According to r2SCAN+rVV10, monoclinic RbAuBr3 (C2/m) has a C11 of 29.0 GPa, a C12 of 9.7 GPa, a C13 of 17.1 GPa, a C22 of 35.1 GPa, a C23 of 16.3 GPa and a C33 of 18.2 GPa.

At the r2SCAN and HSE06 level, hexagonal Sm3MnGaS7 (P6_3) shows a C11 of 113 GPa, a C12 of 35.5 GPa, a C13 of 47.4 GPa, a C33 of 84.5 GPa and a C44 of 41.1 GPa.